First-principles data

According to hybrid DFT (HSE06), a nearest-neighbor Zr_Hf–F_i pair in monoclinic hafnium dioxide (remark: Zr_Hf–F_i can rearrange into a lower defect) has a net spin moment (charge -1) of 0 μB.
At the hybrid DFT (HSE06) level, a nearest-neighbor O_C–N_i pair in 4H-silicon carbide (remark: O_C–N_i(+1) can rearrange into a lower defect; O_C–N_i can rearrange into a lower defect) shows a net spin moment (charge +1) of 0 μB.
At the hybrid DFT (HSE06) level, a nearest-neighbor S_O–O_i pair in β-gallia shows a net spin moment (charge 0) of 0 μB and a net spin moment (charge -2) of 0 μB.
At the hybrid DFT (HSE06) level, a nearest-neighbor Hf_In–V_In pair in bixbyite indium sesquioxide in No. 206 (remark: the host may rearrange around Hf_In–v_In(+1)) shows a net spin moment (charge +1) of 1 μB.